Calculated properties

compound, space group, functional, result
K4Np3VTe8, R-3m, r2SCAN+rVV10, shortest V–Te distance 2.97 angstrom; shortest Np–Te distance 3.12 angstrom; shortest K–Te distance 3.44 angstrom
Ni3CuGe, Cmcm, r²SCAN, shortest Ni–Cu distance 2.45 angstrom; shortest Ni–Ge distance 2.46 angstrom
Sc3RhInAl2Ge2, Amm2, r²SCAN, shortest Rh–Al distance 2.56 angstrom; shortest Al–Ge distance 2.59 angstrom; shortest Sc–Rh distance 2.66 angstrom; shortest In–Ge distance 2.70 angstrom; shortest Sc–Ge distance 2.83 angstrom
CoGa2Br6Cl2, C2/m, r2SCAN+U+rVV10, shortest Ga–Cl distance 2.22 angstrom; shortest Ga–Br distance 2.28 angstrom; shortest Co–Cl distance 2.50 angstrom